Calculated properties

Compound	Symmetry	System	Functional	Remark	Result
RbGe3As3	Pnma	As vacancy, site 4c at 0.12 0.25 0.42, in the growth that favours it most	r2SCAN+rVV10 with HSE06 band edges	further charges may be stable	formation energy (E_F = E_g/2) 1.69 eV
CrAu5	C2/m	-	r2SCAN meta-GGA	-	density 16.70 g/cm3; E_coh 3.49 eV per atom; D(E_F) 0.254 per eV per atom
Pd2AuCu2	-	(001) film, about 9 Å thick ({110} on the underlying tetragonal axes), with Pt for the outermost Pd	DFT (PBEsol)	-	theoretical band-gap energy 0.0 eV
InAlP2	I-42d	C on P's site, in the growth that favours it most	r2SCAN with HSE06 band edges	-	formation energy (E_F = E_g/2) 1.81 eV
MgCdTeSe	I2_12_12_1	-	r2SCAN+SOC	-	valence-band split-off energy 0.64 eV; spin splitting of the valence band 0.00 meV; spin splitting of the conduction band 0.00 meV
ScZrRhCu	F-43m	-	r2SCAN meta-GGA	without LO-TO splitting	highest phonon wavenumber at q = 0 (without LO–TO splitting) 231 cm-1
Zn2TeSe	P-4m2	F at the Se position, at the defect's most favorable μ limit	r2SCAN+rVV10 with HSE06 band edges	-	defect formation energy of the +1 charge state for E_F at the valence band edge 0.34 eV; defect formation energy of the 0 charge state for E_F at the valence band edge 2.22 eV; defect formation energy of the -1 charge state for E_F at the valence band edge 3.12 eV
Zr4BC3	Pm-3m	-	r2SCAN meta-GGA	-	density 6.36 g/cm3; E_coh 7.32 eV per atom; D(E_F) 0.248 per eV per atom
Pb6S2Se3Te	P-3m1	Sb at the Pb position (site 1 of 3), substituted fraction x = 1/24	HSE06 hybrid DFT	-	theoretical electronic gap between occupied and empty levels 0.000 eV
CsTmZnTe3	Cmcm	vanadium at the Zn position, at the defect's most favorable μ limit	r2SCAN+rVV10 with HSE06 band edges	-	formation energy (E_F = E_g/2) 0.72 eV
AgCuCrF6	C2/c	-	HSE06 hybrid DFT	-	theoretical minimum direct energy gap 3.28 eV
Sr2CaPt2	P4/mbm	-	r2SCAN meta-GGA	-	Pt 5d PDOS per atom integrated over occupied states 9.5; E_F-referenced center of mass of the occupied Pt 5d partial DOS -2.71 eV
Ca2Cu4Te3Se	Cm	at 1.5 GPa	HSE06 hybrid DFT	-	lowest zone-centre optic mode frequency (negative when imaginary) 40.31 cm-1
matlockite-type CaIF	-	-	r2SCAN+rVV10 shifted to the HSE06 gap	-	refractive index for 589 nm light polarised normal to the c axis 1.99; index of refraction for c-polarized light (589 nm) 1.88
Mg2Al2S5	P-3m1	interstitial H, in the growth that favours it most	r2SCAN+rVV10 with HSE06 band edges	-	defect formation energy of the +1 charge state for E_F at the valence band edge 0.08 eV; defect formation energy of the -1 charge state for E_F at the valence band edge 2.78 eV
CaMgPd2O6	Amm2	-	SevenNet-l3i5+D3(BJ) (machine-learned potential)	-	ΔE_f -1.4 eV per atom